DFT results

compound  space group  system  functional  remark  calculated VBM–CBM gap [eV]  lab value
RbGd2CuSe4  Cmcm  -  hybrid DFT (HSE06)  -  1.68  -
Fe2Ni8B  Immm  -  DFT (r2SCAN)  -  0.00  -
BaSb2O6  P-31m  -  hybrid DFT (HSE06)  -  4.88  -
Hf2ZrTaSe2Te6  P1  -  optB88-vdW  -  0.00  -
CsK2H2F  Immm  -  M06-2X  -  5.88  -
orthorhombic perovskite ScAlO3  -  -  PBE0  -  7.38  -
Sr3TiGeO7  I4mm  keeping the Sr3TiSnO7 lattice  r2SCAN+rVV10  -  2.09  -
P2Se3  P-3m1  -  HSE03  -  0.39  -
MgY4Zn2Al  R-3m  -  HISS  -  0.00  -
InAlAsSb  Pmm2  +2.4% uniaxial strain along [010]  DFT (r2SCAN)  -  0.48  -
Rb2Zn2F7  Cmmm  -  hybrid DFT (HSE06)  -  0.00  -
AcPaO4  I41/amd  -  hybrid DFT (HSE06)  -  4.24  -
Na2PaNpN4  P2/m  -  hybrid DFT (HSE06)  -  2.29  -
Nd3Si6N11  P4bm  -  hybrid DFT (HSE06)  4f levels left out  4.15  -
Nb2Ta3  C2/m  -  DFT (r2SCAN)  -  0.00  -
LiNpBr5  C2/c  -  hybrid DFT (HSE06)  -  2.88  -
Tl3TcBr7  Cm  -  hybrid DFT (HSE06)  -  2.07  -
Rb2BeMnS4  Fddd  -  hybrid DFT (HSE06)  -  1.47  -
In4AlN2As3  Cm  -  DFT (LDA)  -  0.00  -
C4H6O2N4  Cmcm  -  hybrid DFT (HSE06)  -  6.43  -
ZrAuGa  F-43m  uniaxial strain ∥ [001]: +1.5%, transverse dimensions constant  DFT-PBEsol  -  0.54  -
SbSeBr  P63mc  keeping the SbSeCl lattice  QSGW  -  1.61  unstrained SbSeBr (SbSI type, Pnma): band gap = 1.84 eV
Sc4In3N7  R3m  -4.5% uniaxial strain parallel to [0001]  hybrid DFT (HSE06)  -  1.93  -
Mg3FeO4  Fmmm  -  r2SCAN+U  -  2.92  -